DFT results

compound & symmetry & functional & formation energy [eV per atom] & lab value \\
\hline
cubic tantalum mercury nitride (Ta3Hg2N) & P4_132 & r2SCAN & -0.23 & - \\
tetragonal magnesium silver tin sulfide (MgAg2SnS4) & P-42m & SCAN & -0.64 & - \\
2H Cu3Al martensite & - & SevenNet-l3i5 (machine-learned potential) & -0.21 & Cu3Al (phase not stated): formation enthalpy -16.8 kcal/mol (298 K) \\
hexagonal cesium sodium selenide (CsNaSe) & P-6m2 & PBEsol & -1.03 & - \\
trigonal Sn4ZrS9Te & P3m1 & r2SCAN+D3(BJ) & -0.78 & - \\
monoclinic ordered Zr0.5Ti0.5Si2 & C2/m & PBEsol & -0.46 & - \\
Li3TcH6 & Pnnm & r2SCAN & -0.31 & - \\
Zr4Ti2C3Sb3 & C2/c & r2SCAN & -0.84 & - \\
Cs4Sc4NbP7S28 & P1 & HSEsol & -1.03 & - \\
monoclinic hafnium titanium iron arsenide (HfTi2Fe4As4) & Pm & r2SCAN & -0.57 & - \\
rhombohedral rubidium mercury zirconium chloride (Rb2HgZrCl6) & R-3 & r2SCAN+rVV10 & -2.01 & - \\
cubic strontium antimonide (Sr4Sb3) & I-43d & r2SCAN+rVV10 & -1.23 & - \\